DFT results

rubidium platinum phosphide Rb$_2$PtP$_2$ in Cmcm, No. 63; r2SCAN; formation energy -0.7 eV/atom
zinc telluride ZnTe; PBEsol; computed band gap 1.2 eV; vs experimental value: band gap = 2.3 eV (300 K)
AgCu2VTe4 in P-42m; HSE06; computed least direct gap 1.28 eV
lithium magnesium niobium oxide Li$_3$MgNbO$_5$ in C2/c, No. 15; r2SCAN+U; density 3.96 g/cm³